DFT results

| compound | symmetry | case | theory | remark | result | lab value |
|---|---|---|---|---|---|---|
| Sr2Zn4InGe3 | P-4m2 | - | r2SCAN | - | modulus of rigidity (G) 34.4 GPa; tensile modulus 86.9 GPa; Poisson's ratio 0.26; D$_{calc}$ 6.10 g/cm³; K 61.5 GPa; elastic anisotropy (universal index) 0.08 | - |
| Rb3Mn2H9 | R-3c | - | r2SCAN | - | electric field gradient V$_{zz}$ at Rb 3.08 ×10²¹ V/m²; asymmetry parameter of the electric field gradient at Rb 0.03; size of the Rb NMR quadrupolar coupling C$_Q$ 9.95 MHz; frequency of the uppermost Rb NQR line 4.98 MHz; electric field gradient V$_{zz}$ at Mn 0.22 ×10²¹ V/m²; asymmetry parameter of the electric field gradient at Mn 0.02 | - |
| spinel MgSc$_2$S$_4$(100) covered by B1 KF(100) | - | - | r2SCAN+rVV10 with HSE06 band edges | - | valence-band offset (KF minus MgSc$_2$S$_4$) -2.63 eV; conduction-band offset (KF minus MgSc$_2$S$_4$) 3.16 eV | - |
| amorphous Zr67Cu28Al5 | - | - | r2SCAN | a learned potential made the glass | material density 6.80 g/cm³ | - |
| PtFe | Pmma | - | MS-PBEl | - | magnetic moment per atom 1.74 μB per atom | PtFe (L1_0, P4/mmm): saturation moment per atom 1.7 μB (approximate value, magnetometry) |
| K$_2$VH$_2$F$_8$ | P2$_1$/c | - | r2SCAN+U | - | Curie point T$_c$ 0.18 K; mean-field transition temperature T$_{MF}$ 0.27 K; Curie–Weiss θ 0.27 K; magnon energy bandwidth 0.26 meV; magnon stiffness 0.63 meV Å²; A$_{exch}$ 0.00 pJ/m | - |
| LaRhZn$_{11}$ | C2/m | - | r2SCAN | - | atomic volume 15.7 Å3/atom | - |
| LaEuGa3O7 | Cmm2 | - | r2SCAN | - | La 5d PDOS at E$_F$ (states/eV/La atom) 0.003; La 4f PDOS at E$_F$ (states/eV/La atom) 0.002; Eu 5d PDOS at E$_F$ (states/eV/Eu atom) 0.012; Eu 4f PDOS at E$_F$ (states/eV/Eu atom) 2.38; Ga 4s PDOS at E$_F$ (states/eV/Ga atom) 0.004; Ga 4p PDOS at E$_F$ (states/eV/Ga atom) 0.002 | - |
| BaHf(BO3)2 | R-3c | Hf on Ba's site | r2SCAN with HSE06 band edges | - | ZPL position for hole capture by a center of charge +1 4.10 eV; d$_{FC}$ (hole capture, initial charge state +1) 1.29 eV; mean phonon energy of the q → q + 1 hole-capture transition with q = +1 71 meV; lower limit of the Huang-Rhys parameter for hole capture at q = +1 18.1; ΔE$_b$ (classical, nonradiative hole capture, q = +1) 1.54 eV; PL band maximum ħω_max for radiative capture of a VBM hole in charge state +1 2.81 eV | - |
| Hf2TiN2 | C2/m | - | r2SCAN | - | 5d orbital population per Hf atom (occupied states) 2.6; centre of gravity of the occupied Hf 5d states with respect to the Fermi energy -3.27 eV; 3d orbital population per Ti atom (occupied states) 2.7; centre of gravity of the occupied Ti 3d states with respect to the Fermi energy -2.24 eV; 2p orbital population per N atom (occupied states) 4.1; centre of gravity of the occupied N 2p states with respect to the Fermi energy -5.49 eV | - |
| Na$_2$MnP$_2$O$_7$ | P-1 | (100)-oriented surface, outermost layer O, subsurface MnO | r2SCAN+U | - | specific surface energy 0.52 J/m^2 | - |
| Sr$_2$ZnNAs | P2$_1$/m | (100)-oriented surface, 6.5 Å slab | HSE06 | - | ⟨d$_{NN}$⟩ 2.317 Å; film thickness t from the outermost nuclear positions 4.144 Å; minimum distance between any two atoms 1.923 Å | - |
| MnN$_4$H$_8$Cl$_2$ | C2/m | - | r2SCAN+SOC | - | anisotropy constant K 0.038 MJ/m³; magneto-crystalline anisotropy energy E$_{MCA}$ 0.035 meV per magnetic atom | - |
| SrSeBr | Cmce | - | r2SCAN+rVV10 | - | Sr 4d PDOS at E$_F$ (states/eV/Sr atom) 0.027; Se 4p PDOS at E$_F$ (states/eV/Se atom) 0.45; Br 4p PDOS at E$_F$ (states/eV/Br atom) 0.004 | - |
| α-Co$_2$Si(001)/trigonal GeO$_2$(10-10) junction | - | - | r2SCAN+rVV10 | - | minimum interfacial distance 1.69 Å; interfacial dipole -0.38 eV | - |
| BaYAgTe$_2$S | Cmcm | - | HSE06 | - | calculated minimum direct energy gap 2.10 eV; calculated band gap in the presence of spin-orbit coupling 1.37 eV; calculated lowest direct energy gap with spin–orbit effects 1.93 eV | - |